DFT results

PdAg2Cl6 (P-31m, No. 162) was studied in the learned potential PET-MAD, where its energy above this phase of the most stable alternative polymorph from a structure search equals -24 meV per atom.